Calculated properties

## Cl8Fe2PdTl in #12
r²SCAN+U+rVV10 results
occupied Pd 4d band center relative to the valence band maximum: -1.45 eV
3p orbital population per Cl atom (occupied states): 5.5
occupied Cl 3p band center relative to the valence band maximum: -3.37 eV

## Br6InNiTl in #149
r²SCAN+U+rVV10 results
occupied In 5s band center relative to the valence band maximum: -6.16 eV
5p orbital population per In atom (occupied states): 1.5
4p orbital population per Br atom (occupied states): 5.4
occupied Br 4p band center relative to the valence band maximum: -1.96 eV

## Ag3SbSe4 in #31
r²SCAN+rVV10 results
occupied Se 4p band center relative to the valence band maximum: -2.91 eV

## CaCuLaTe3 in #63
r²SCAN+rVV10 results
occupied Te 5s band center relative to the valence band maximum: -10.77 eV
5p orbital population per Te atom (occupied states): 4.8
occupied Te 5p band center relative to the valence band maximum: -2.37 eV